First-principles data

Ag3AsS4 [Pmn21], Cl on S's site, site 4b at 0.23 0.66 0.58 / r2SCAN with HSE06 band edges / emission linewidth at 300 K for hole capture by the 0 charge state 0.35 eV
(1 1 0) ScHfIr2 surface [P4/mmm], 6.6 Å thick layer / HSE06 (remark: doubtful: it includes the strain energy of another functional's geometry) / surface energy σ 2.10 J/m^2